Calculated properties

| formula | symmetry | case | theory | remark | formation energy from the elements [eV per atom] | measured |
|---|---|---|---|---|---|---|
| Y3Fe4Ge4 | C2/m | - | r²SCAN | - | -0.52 | - |
| HgP2 | No. 164 | - | r²SCAN+rVV10 | - | 0.04 | - |
| CsCl-type CoSi | Pm-3m | spins ferromagnetic | HSE | doubtful: it includes the strain energy of another functional's geometry | -0.34 | CoSi (FeSi type, P213): formation enthalpy = -24 kcal/mol |
| YZr3Ir2 | No. 227 | - | r²SCAN | - | -0.62 | - |
| Mg2Cr3VS8 | No. 166 | - | r²SCAN | - | -1.26 | - |
| Na3F2Cl | No. 164 | - | WC | - | -2.48 | - |
| NaSr2YSe4 | No. 10 | - | r²SCAN+rVV10 | - | -2.14 | - |
| Ti3V3Ga2 | R32 | - | r²SCAN | - | -0.28 | - |
| V6Mo5Ge | No. 71 | - | r²SCAN | - | -0.17 | - |
| Ti6IrGa5 | No. 71 | - | r²SCAN | - | -0.59 | - |
| ScGa2AlO6 | No. 148 | - | r²SCAN | - | -2.73 | - |
| YPt2Al2 | No. 129 | - | r²SCAN | - | -1.21 | - |
| LaMgZn2Si2 | No. 164 | - | r²SCAN | - | -0.40 | - |
| LuInAl2O6 | No. 123 | - | GGA-PBEsol | - | -2.54 | - |
| AgAlTe2 | I-42d | - | SCAN | doubtful: it includes the strain energy of another functional's geometry | -0.39 | - |
| KBaRhO3 | No. 12 | - | r²SCAN | - | -1.75 | - |
| KMgAlAs2 | P2/m | - | HSE | - | -0.73 | - |
| NbMo3S8 | No. 160 | - | HSE06+D3(BJ) | - | -1.12 | - |
| La3MoO6 | R-3 | - | HSE | not the ground state | -3.06 | - |
| Mg3GeSb4(BF4)4F18 | R3 | - | r²SCAN+rVV10 | - | -2.98 | - |
| In4AsSb3 | No. 156 | - | BEEF-vdW | - | -0.11 | - |
| TaW3 | No. 63 | - | r²SCAN | - | -0.08 | - |
| CaLaO2(O2) | No. 8 | - | r²SCAN+rVV10 | - | -2.59 | - |
| Mn3Zn2N | No. 213 | - | r²SCAN | - | -0.29 | - |
| Hf4TlC3 | P63/mmc | - | r²SCAN | - | -0.92 | - |
| K2CaCu2Se4 | No. 12 | - | r²SCAN+rVV10 | - | -1.05 | - |
| CoGa4 | No. 166 | - | r²SCAN | - | -0.07 | - |
| Ta4RuAu | No. 123 | - | AM05 | doubtful: it includes the strain energy of another functional's geometry | -0.06 | - |
| Mg3Pt3Ga2 | No. 193 | - | r²SCAN | - | -0.70 | - |
| Bi4As3Se | No. 6 | - | GGA-PBEsol | - | -0.06 | - |
| Sc3MoRu4 | No. 166 | - | r²SCAN | - | -0.51 | - |
| Y3Fe7Ni2 | R-3m | - | r²SCAN | - | -0.05 | - |